DFT results

We ran r2SCAN+rVV10 on GdYSe2S in No. 63 and found that its mass density is 5.86 g/cm^3, its formation energy ΔE_cp relative to the most competing phases is -13 meV per atom and its cohesive energy is 5.69 eV atom⁻¹.

We ran r2SCAN+rVV10 on MgInF3 in No. 148 and found that its mass density is 4.04 g/cm^3, its formation energy ΔE_cp relative to the most competing phases is 54 meV per atom and its cohesive energy is 4.45 eV atom⁻¹.

We ran DFT (r2SCAN) on LiMgPtP in No. 216 and found that its mass density is 7.52 g/cm^3, its cohesive energy is 3.70 eV atom⁻¹ and its N(E_F) is 0.097 per eV per atom.

When RuOF2 in No. 15 is calculated with DFT (r2SCAN), the mass density is 5.17 g/cm^3, the formation energy ΔE_cp relative to the most competing phases is 4 meV per atom and the cohesive energy is 4.38 eV atom⁻¹.

When Na3Y2GaO6 in No. 12 is calculated with DFT (r2SCAN), the mass density is 4.52 g/cm^3, the formation energy ΔE_cp relative to the most competing phases is 80 meV per atom and the cohesive energy is 5.25 eV atom⁻¹.

We ran DFT (r2SCAN) on TaON in No. 29 and found that its mass density is 11.23 g/cm^3, its formation energy ΔE_cp relative to the most competing phases is 60 meV per atom and its cohesive energy is 7.31 eV atom⁻¹.

In the lab, LaAl (Cmcm) shows a density of 5.145 g/cm³ (X-ray density). We ran DFT (r2SCAN) on LaAl in No. 221 and found that its mass density is 4.97 g/cm^3, its formation energy ΔE_cp relative to the most competing phases is 85 meV per atom, its cohesive energy is 4.14 eV atom⁻¹ and its N(E_F) is 0.27 per eV per atom.

We ran optB86b-vdW on Ta2TcSbS6 in No. 12 (spin polarization neglected) and found that its mass density is 6.41 g/cm^3 and its N(E_F) is 0.006 per eV per atom.

When B1 YTe is calculated with r2SCAN+rVV10, the mass density is 6.20 g/cm^3, the formation energy ΔE_cp relative to the most competing phases is 34 meV per atom, the cohesive energy is 4.95 eV atom⁻¹ and the N(E_F) is 0.57 per eV per atom.

We ran r2SCAN+rVV10 on BaIn2Br4 in No. 5 and found that its mass density is 4.90 g/cm^3 and its cohesive energy is 3.39 eV atom⁻¹.

When NaPbBiTe3 in Imm2 is calculated with r2SCAN+rVV10, the mass density is 6.94 g/cm^3, the formation energy ΔE_cp relative to the most competing phases is 19 meV per atom and the cohesive energy is 2.95 eV atom⁻¹.

We ran DFT (PBE) on MnFe2S4 in No. 82 and found that its mass density is 3.36 g/cm^3, its formation energy ΔE_cp relative to the most competing phases is 165 meV per atom, its cohesive energy is 4.10 eV atom⁻¹ and its N(E_F) is 0.16 per eV per atom.

We ran r2SCAN+rVV10 on LaBi2O4Cl in No. 123 (spin polarization neglected) and found that its mass density is 7.76 g/cm^3 and its cohesive energy is 5.00 eV atom⁻¹.

We ran DFT (r2SCAN) on ScRuP in No. 189 and found that its mass density is 6.58 g/cm^3, its formation energy ΔE_cp relative to the most competing phases is -163 meV per atom, its cohesive energy is 5.86 eV atom⁻¹ and its N(E_F) is 0.30 per eV per atom.

When Sr3Mg3W2O12 in No. 230 is calculated with DFT (r2SCAN), the mass density is 5.61 g/cm^3 and the cohesive energy is 5.94 eV atom⁻¹.

When CaPt2O4 in No. 131 is calculated with r2SCAN+rVV10, the mass density is 9.07 g/cm^3, the formation energy ΔE_cp relative to the most competing phases is 136 meV per atom, the cohesive energy is 5.05 eV atom⁻¹ and the N(E_F) is 0.66 per eV per atom.